Computed values

According to r2SCAN, Al$_2$Cu$_2$Sc [I4/mmm] has a λ$_{dip}$ (reflectance) of 520 nm and a reflectivity at the dip of 38 %.
According to r2SCAN, P$_4$Se$_3$ [R3m] has a K$_0$ of 5 GPa.
According to r2SCAN+rVV10, Th$_3$CeSr$_4$P$_8$ [R-3m] has a number of electrons in occupied 5d states per Ce atom of 2.2, a number of electrons in occupied 4f states per Ce atom of 1.0, a mean energy of the filled cerium 4f states measured from the valence band edge of -0.55 eV, a number of electrons in occupied 6d states per Th atom of 2.5, a number of electrons in occupied 5f states per Th atom of 0.5 and a mean energy of the filled thorium 5f states measured from the valence band edge of -0.82 eV.
At the HSE06 level, Al$_{12}$Nb$_5$Ti$_6$Ta [I4mm] shows a theoretical E$_g$ of 0.00 eV.
According to r2SCAN, Pd$_6$Mg$_5$Sb [Cmmm] has a bandwidth of hyperbolic dispersion of 0.00 eV and a mean interband ε″ (800–2500 nm) of 32.
According to r2SCAN and r2SCAN+rVV10, alpha-MoHg$_2$O$_4$ has a static relative permittivity of 16.9.
At the r2SCAN with spin–orbit coupling level, p-type conduction in Sr$_2$P$_4$O$_{12}$·6H$_2$O [P-1] (remark: The holes are so heavy that they may hop rather than move in bands, which the calculation assumes) shows a S (300 K, doping 1e+18 cm⁻³) of 704 uV/K, a S (300 K, doping 1e+19 cm⁻³) of 506 uV/K, a S (300 K, doping 1e+20 cm⁻³) of 309 uV/K and a S (300 K, doping 1e+21 cm⁻³) of 121 uV/K.
At the rVV10 level, ZrSeTe [P-3m1] shows a wavenumber of the lowest-lying optical phonon at the Brillouin zone centre (negative if imaginary) of 23.88 1/cm.
According to HSE06, a statistically disordered mixed crystal of Mo$_{0.639}$W$_{0.361}$Se$_2$ [P6$_3$/mmc] has a theoretical E$_g$ of 1.43 eV.
According to r2SCAN, B2 RhMn has a dν/dP of the highest-wavenumber mode of 2.4 cm-1/GPa, a Grüneisen parameter of the highest-frequency mode of 1.89, a min. Grüneisen γ (modes ≥ 50 cm-1) of 1.89 and a bulk modulus of 174 GPa.
At the PBEsol with spin–orbit coupling level, SnPd$_2$SrSi [P4/nmm] shows a superconducting gap parameter Δ of 0.22 meV, a relative variation of the superconducting energy gap Δ of 100 %, a superconducting London penetration depth of 53 nm, a SC coherence length (ξ) of 360 nm, an electronic heat capacity coefficient renormalised by electron-phonon coupling of 8.8 mJ/(K² mol of formula units) and a sum of the spin-up and spin-down DOS at the Fermi energy of 0.47 per eV per atom.
According to rVV10, a 2D sheet of CuF$_3$ [C2/m] (2 monolayers) has a cleaving energy of 0.24 J m⁻².